TaAs(101)/V2O5(001) stack; r²SCAN+rVV10; minimum distance across the interface d_min 1.99 Å; interface dipole barrier -2.75 eV
trigonal SiO2(10-10)/AlGaN2(100) [wurtzite (11-20)] stack; r²SCAN+rVV10; minimum distance across the interface d_min 1.74 Å
RhTe(10-10)/Sr2In2O5(100) stack; r²SCAN+rVV10; minimum distance across the interface d_min 1.97 Å
Pnma MoGe2(101) on I41md NbAs(001); r²SCAN+rVV10; minimum distance across the interface d_min 2.52 Å